Simulation summary

Task: estimate the HSE06 result for trigonal Ge2Ir2MgY (space group P-3m1).
Answer: E_f -0.8 eV/atom

Q: What does r²SCAN give for monoclinic S6Sc5Y (space group C2/m)?
A: The E_f is -2.1 eV/atom.

Q: What does GGA-PBEsol give for orthorhombic BeCu2GeSe4 (space group Ama2)?
A: The E_f is -0.3 eV/atom.

Q: What does r²SCAN give for monoclinic GdRu2Si4Y (space group Pm)?
A: The E_f is -0.9 eV/atom.

Task: estimate the r²SCAN result for tetragonal Ge2SrZn2 (space group P4/nmm).
Answer: E_f -0.4 eV/atom

Q: What does r2SCAN+rVV10 give for Sb4Se3SI4 (space group Pm)?
A: The E_f is -0.4 eV/atom.

Task: estimate the r2SCAN+U result for monoclinic CrFO (space group P2_1/m).
Answer: E_f -2.6 eV/atom

Q: What does r²SCAN give for orthorhombic AlCoCu2Ti (space group Cmcm)?
A: The E_f is -0.4 eV/atom.

Q: What does r2SCAN+rVV10 give for rhombohedral InSSc2 (space group R3m) (remark: doubtful: it includes the strain energy of another functional's geometry)?
A: The E_f is -1.3 eV/atom.

Task: estimate the r²SCAN result for rhombohedral MnNi4Zn3 (space group R-3m).
Answer: E_f -0.3 eV/atom

Q: What does rev-vdW-DF2 give for orthorhombic GaInS3 (space group Cmc2_1)?
A: The E_f is -0.7 eV/atom.

Task: estimate the r²SCAN result for monoclinic Cr5HgSe8 (space group C2/m).
Answer: E_f -0.7 eV/atom

Q: What does r²SCAN give for trigonal As2Li3Lu (space group P-3m1)?
A: The E_f is -1.1 eV/atom.

Task: estimate the r²SCAN result for tetragonal RuSbSrTi2 (space group P4/nmm).
Answer: E_f -0.7 eV/atom

Q: What does r²SCAN give for monoclinic ordered BaGe0.5Si0.5 (space group P2_1/m)?
A: The E_f is -0.6 eV/atom.

Q: What does LDA give for Ag2ZnI4 (space group I-4)?
A: The E_f is -0.6 eV/atom.